1. KSrFe₃O₆ in C222₁: r²SCAN ΔEf -1.89 eV atom⁻¹
2. HfAgAu₄ in C2/m: r²SCAN ΔEf -0.32 eV atom⁻¹
3. PdCu₂Li₂ in R3̄m: r2SCAN+D3(BJ) ΔEf -0.17 eV atom⁻¹
4. Mg₃IrPd₂ in Cmmm: r²SCAN ΔEf -0.62 eV atom⁻¹
5. Ge₅S₂SeTe₂ in Cm: MS-PBEl (remark: doubtful: it includes the strain energy of another functional's geometry) ΔEf -0.07 eV atom⁻¹
6. Eu₂H₂IBr in P4mm: r2SCAN+rVV10 ΔEf -1.46 eV atom⁻¹
7. YPt4Zn in F-43m: r²SCAN ΔEf -0.81 eV atom⁻¹
8. ThB2C in R-3m: r²SCAN ΔEf -0.59 eV atom⁻¹
9. Ag₂PbSnCl₆ in R3: r2SCAN+SOC ΔEf -0.96 eV atom⁻¹
10. ZnGeC in P1: r²SCAN ΔEf 0.05 eV atom⁻¹
11. Na₃AlF₆ in P2₁/c: RPBE ΔEf -3.03 eV atom⁻¹; vs observed: formation enthalpy -3318 kJ/mol (cryolite, 298 K)
12. Mn₆Ge₂P in P6̄2m, spin-polarized, FM: SCAN+rVV10 (remark: doubtful: it relaxed to a cell whose proportions differ from the given one's by over 8%) ΔEf -0.34 eV atom⁻¹
13. RbAlP2Se7 in C2: r2SCAN+rVV10 ΔEf -0.55 eV atom⁻¹
14. RbV4O10 in C2/m: r²SCAN ΔEf -2.55 eV atom⁻¹
15. CaBi₂O₆ in P4₂/mnm: r²SCAN ΔEf -1.45 eV atom⁻¹
16. Dy-124 (Ba₂DyCu₄O₈): r²SCAN ΔEf -1.91 eV atom⁻¹
17. Y₂O₂Se in P3̄m1: r2SCAN+rVV10 ΔEf -3.47 eV atom⁻¹
18. TlInSeBr₆ in I4̄: r²SCAN ΔEf -0.62 eV atom⁻¹
19. ZrRhCu in Cmcm: r²SCAN ΔEf -0.58 eV atom⁻¹
20. Pd5AlP in P4/mmm: r²SCAN ΔEf -0.68 eV atom⁻¹
21. Ti6IrGa in Pm-3: PBEsol ΔEf -0.45 eV atom⁻¹
22. PbGaF₅ in I4/m: r²SCAN ΔEf -2.77 eV atom⁻¹
23. TiIr7 in Fm-3m: r²SCAN ΔEf -0.41 eV atom⁻¹
24. Na2AgCl3 in Immm: r2SCAN+D4 (remark: doubtful: it includes the strain energy of another functional's geometry) ΔEf -1.63 eV atom⁻¹